Calculated properties

W2Ca2O7 in I4_1/a by r2SCAN+U → total magnetic moment per formula unit 2.00 μB
Pd5IrAs in P4/mmm by LDA+SOC → magnetic moment 0.02 μB per formula unit
nickel gallate (NiGa2O4) in I4/mmm by r2SCAN+rVV10 (remark: another spin order may be lower) → net magnetic moment 1.66 μB/formula unit
Mn2B2C in Cmcm by PBE (remark: another spin order may be lower) → magnetic moment 4.79 μB/formula unit
MgMnCl4 in P2/m by r2SCAN (remark: other calculations of this phase find no net moment) → magnetic moment 5.00 μB/formula unit
Bi5Sr8Cl in I-4 by r2SCAN+rVV10 → net moment per formula unit 0.00 μB
GdSBr in P4/nmm by B3PW91 (remark: another spin order may be lower) → total magnetic moment 7.00 μB per formula unit
orthorhombic magnesium silicon nitride in Pna2_1 by r2SCAN → total magnetic moment per formula unit 0.00 μB
ilmenite-type cobalt titanate by r2SCAN+rVV10 → total magnetic moment 0.00 μB per formula unit
FeLaGe in I4_1md by HSE12s (remark: not the ground state) → net magnetic moment 3.00 μB/formula unit
tellurium trioxide (TeO3) in Pnna by PBE → magnetic moment per formula unit 0.00 μB
Fe4Er3Ge4 in Immm by r2SCAN (remark: 4f moments left out) → magnetic moment 0.00 μB per formula unit